PET-MAD-S 1.6+D3(BJ) (machine-learned potential) gives Ag5FI4 in I4/mmm a volume of the unit cell of 541.4 Å³ and a number of formula units Z of 2.

WC gives Cu3Au-type MnPt3 a unit cell volume of 58.72 Å³ and a number of atoms in the cell of 4.

r2SCAN gives Ta2TiMo5 in I4/mmm a volume of the conventional unit cell of 257.8 Å³ and a number of formula units Z of 2.

r2SCAN+rVV10 predicts that Cu2RbSe2 in I4/mmm has a volume of the conventional unit cell of 219.7 Å³ and a number of atoms in the cell of 10.

PET-OMat-S (machine-learned potential) predicts that AgBr2Cl2K2Li in Pmm2 has a unit-cell volume (8 atoms) of 234.6 Å³ and a volume per atom of 29.32 Å³.

r2SCAN gives Al10CoMn3 in P6_3/mmc a unit cell volume (28 atoms) of 401.2 Å³.

r2SCAN+rVV10 predicts that F7MoNO in P1 has a unit cell volume of 122.4 Å³, a number of atoms in the cell of 10 and a volume per atom of 12.24 Å³.

rev-vdW-DF2 predicts that Ga3InS2Se2 in Cm has a cell volume (16 atoms) of 393.5 Å³ and a volume per atom of 24.59 Å³.